Calculated properties

| compound | space group | theory | calculated E<sub>g</sub> (with SOC) [eV] | crystal density [g/cm^3] | decomposition energy (negative if stable) [meV/atom] |
|---|---|---|---|---|---|
| PbBi<sub>7</sub>O<sub>8</sub>Cl<sub>8</sub> | No. 99 | HSE06+D3 | 1.30 | 7.93 | 33 |